Mn2Co3Ga [Cmmm] by r2SCAN -> magnetic moment 0.00 μB per atom
rhombohedral NiZr3S6 [R-3] by r2SCAN -> magnetic moment 0.00 μB per atom
triclinic KNaCo2Br8 [P1] by r2SCAN+U+rVV10 -> magnetic moment 0.00 μB per atom
monoclinic Cu3HfTa3O11 [Cc] by r2SCAN+U -> magnetic moment 0.00 μB per atom
tetragonal PaUO4 [I41/amd] by r2SCAN+U -> magnetic moment 0.50 μB per atom
V12Sn3Si [Pmmm] by r2SCAN -> magnetic moment 0.00 μB per atom
monoclinic FeNbO4 [P2/c], +2% biaxial strain in the (001) plane by r2SCAN -> magnetic moment 0.83 μB per atom
Ni2GaS3 [Cc] by r2SCAN -> magnetic moment 0.00 μB per atom